Crystal; Space group; System; Theory; Result
CsNaSnO3; #63; -; DFT-HSE06; calculated VBM–CBM gap 3.52 eV
Sr2Pd3AsP2; #71; neutral palladium vacancy (site 2 of 4), 32-site supercell, all Δμ = 0 relative to the elemental phases; DFT-PBEsol; formation energy 1.27 eV
Pt3IrSi2; P-4m2; -; DFT-PBEsol; "lowest Γ-point phonon frequency excluding acoustic modes (imaginary reported as negative) 96.24 cm⁻¹; basal-plane ρe-ph at 300 K 2.662 micro-ohm cm; e-ph resistivity at 300 K (I ∥ c) 2.845 micro-ohm cm; electron-phonon coupling constant λ 0.095; electron MFP at 300 K 64.63 nm"
AgMg2InSe4; #121; conduction electrons; HSE06 + SOC; "Seebeck coefficient at 600 K and a carrier concentration of 1e+18 cm⁻³ -362 μV/K; Seebeck coefficient at 600 K and a carrier concentration of 1e+19 cm⁻³ -178 μV/K; Seebeck coefficient at 600 K and a carrier concentration of 1e+20 cm⁻³ -55 μV/K"